Simulation summary

Ca11Al14O32 (C2) by DFT-HSE06 -> calculated min. direct gap 4.90 eV, calculated energy gap including spin-orbit interaction 4.90 eV
amorphous Hf69Sr31 oxide by r2SCAN+rVV10 (remark: a learned potential made the glass; this method failed its lab check; its conductivities tend to be low) -> harmonic (Allen-Feldman) thermal conductivity at 100 K 0.377 W/(m·K), harmonic (Allen-Feldman) thermal conductivity at 150 K 0.498 W/(m·K), harmonic (Allen-Feldman) thermal conductivity at 200 K 0.586 W/(m·K), harmonic (Allen-Feldman) thermal conductivity at 250 K 0.648 W/(m·K), harmonic (Allen-Feldman) thermal conductivity at 400 K 0.746 W/(m·K), harmonic (Allen-Feldman) thermal conductivity at 500 K 0.775 W/(m·K)
tetragonal Ag$_2$InGaS$_4$ (I$\bar{4}$), F replacing S by DFT-HSE06 -> (+1/−1) CTL above the VBM 1.62 eV, (+1/−1) CTL below the CBM 0.21 eV
Na3VF6 (P21/c) by DFT-HSE06 -> calculated electronic band gap 3.72 eV
HfZrO4 (Pc), Sc on Hf's site next to Ti on Hf's site, an ordered alloy by DFT-HSE06 (remark: the host may rearrange around Sc_Hf–Ti_Hf(+2); another spin is within 0.1 eV) -> total magnetisation (charge state +2) 3 μ_B
tetragonal La$_2$ScRh$_4$Sn$_3$ (P$\bar{4}$m2) by DFT-r2SCAN -> mean ε2 over 800–2500 nm (interband only, no Drude term) 31
hexagonal zinc metatitanate, Ag replacing Zn by r2SCAN, against HSE06's band edges -> donor ionization energy 3.20 eV, acceptor level position above E$_v$ 1.98 eV, deepest defect energy level (above the VBM or below the CBM, whichever is closer) 1.98 eV
hexagonal boron nitride, F in an interstitial position by r2SCAN+rVV10 with HSE06 band edges (remark: further charges may be stable) -> (0/−1) CTL above the VBM 1.44 eV, (0/−1) CTL below the CBM 4.08 eV
orthorhombic ScMoB$_3$ (Cmcm) by DFT-r2SCAN -> stiffness matrix element C$_{44}$ 234 GPa, stiffness matrix element C$_{55}$ 243 GPa, stiffness matrix element C$_{66}$ 243 GPa
rhombohedral Y$_2$Hf$_2$N$_3$ (R$\bar{3}$m) by DFT-r2SCAN -> B$_0$ 180 GPa
tetragonal Sm$_3$Cu$_2$CmO$_8$ (P4mm) by DFT-r2SCAN -> shortest Cu–O distance 1.95 Å, shortest Sm–O distance 2.29 Å, minimum Cm–O interatomic distance 2.31 Å
rhombohedral Y$_3$Ga$_4$Se (R$\bar{3}$m) by DFT-r2SCAN -> shear modulus 60 GPa, Young's modulus E 144 GPa